When Al₆AsN₅ (P31m, No. 157) is calculated with PBEsol0, the conventional cell volume (12 atoms) is 140.3 Å³.
We ran r2SCAN on AlVO4 (Cmcm) and found that its volume of the unit cell is 258.2 Å³ and its number of atoms in the cell is 24.
We ran PET-OMAD-S (machine-learned potential) on Cu₂BaS₂ (I4₁/amd, No. 141) and found that its volume of the unit cell is 482.6 Å³, its number of formula units Z is 4 and its volume per atom is 24.13 Å³.
When Cd₃S₂Se (Immm, No. 71) is calculated with PET-OMAD-S (machine-learned potential), the volume of the conventional unit cell is 247.2 Å³, the number of atoms in the cell is 12 and the volume per atom is 20.60 Å³.
When ZnHgCdMgS₄ (I-4, No. 82) is calculated with HSE06, the cell volume V is 374.0 Å³, the number of formula units Z is 2 and the volume per atom is 23.38 Å³.
We ran r2SCAN+rVV10 on LiHoC₂N₄ (C2/m, No. 12) and found that its volume of the unit cell (32 atoms) is 430.1 Å³ and its volume per atom is 13.44 Å³.
When Ga₇Pt₄Sr₃ (C2/m, No. 12) is calculated with r2SCAN, the cell volume is 554.4 Å³, the number of formula units Z is 2 and the volume per atom is 19.80 Å³.
We ran r2SCAN on NbTa₂CN₂ (Amm2, No. 38) and found that its unit cell volume is 140.0 Å³, its number of formula units Z is 2 and its volume per atom is 11.67 Å³.
When Fe₆GeB₂ (C2/m, No. 12) is calculated with r2SCAN, the unit cell volume (36 atoms) is 370.1 Å³ and the volume per atom is 10.28 Å³.
When Cd₃MgSeTe₃ (P3m1, No. 156) is calculated with LDA, the unit cell volume is 248.5 Å³ and the number of atoms in the cell is 8.
We ran r2SCAN+rVV10 on beta-MgCl₂ (P-3m1, No. 164) and found that its unit cell volume is 66.24 Å³, its number of atoms in the cell is 3 and its volume per atom is 22.08 Å³.
When Be₂RhNi (Fm-3m, No. 225) is calculated with r2SCAN, the unit cell volume (Z = 4) is 153.9 Å³ and the volume per atom is 9.620 Å³.